Simulation summary

Within r2SCAN+rVV10, BiS2 in C2/m is found to have a lattice contribution to the thermal conductivity at 300 K, maximized over direction (Boltzmann equation, r2SCAN functional) of 2.50 W/m-K.